First-principles data

[PET-OMat-S (machine-learned potential)] Ni-Cu-Al compound NiCuAl₂ (P4/mmm): unit cell volume (Z = 1) = 50.31 Å³, volume per atom = 12.58 Å³
[optB88-vdW] hcp Al (P63/mmc): cell volume (2 atoms) = 33.77 Å³, volume per atom = 16.88 Å³
[DFT-r2SCAN] Th-W-Fe compound Th₂W₂Fe₁₅ (R3̄m): volume of the conventional unit cell (hexagonal axes) = 821.4 Å³, number of formula units Z = 3, volume per atom = 14.41 Å³
[SevenNet-0 (machine-learned potential)] Ti-Pt-Al compound Ti₂PtAl₃ (R3̄m): unit-cell volume (hexagonal axes, Z = 3) = 284.2 Å³, volume per atom = 15.79 Å³
[AM05] TiPdGe (F-43m): unit cell volume = 203.2 Å³, number of formula units Z = 4
[DFT-PBEsol] Co-Pd-Ni compound Co₃PdNi₄ (Pmm2): unit cell volume = 87.93 Å³, number of atoms in the cell = 8
[DFT-HSE06] CaAu2O4 (I41/a): unit cell volume = 364.8 Å³, number of formula units Z = 4
[MS-B86bl] Zr-Mo compound Zr₇Mo (P4/mmm): unit-cell volume = 173.5 Å³, number of atoms in the cell = 8, volume per atom = 21.69 Å³